Crystal & Symmetry & System & Method & Median free path (heat carriers) [nm] & Median speed (heat carriers) [km/s] & Median lifetime (heat carriers) [ps] \\
\hline
tetragonal Al$_{2}$MoO$_{6}$ & P4$_{2}$/mnm, #136 & 600 K & r2SCAN meta-GGA & 10 & 4.4 & 1.9 \\
monoclinic CaO$_{2}$ & C2/c, #15 & 300 K & r2SCAN meta-GGA & 14 & 3.7 & 3.6 \\
monoclinic Ca$_{2}$LuRuO$_{6}$ & P2$_{1}$/c, #14 & 600 K & r2SCAN meta-GGA & 18 & 3.2 & 3.7 \\